Q: What does DFT-r2SCAN give for rhombohedral B₆Cu₄InSe₆ in R-3 (temperature: 400)?
A: The share of the heat-carrying phonons' scattering that is by four-phonon collisions at 400 K by the Boltzmann equation in r2SCAN is 14.2 % and the free path beyond which half of the heat is carried at 400 K by the Boltzmann equation in r2SCAN is 17.6 nm.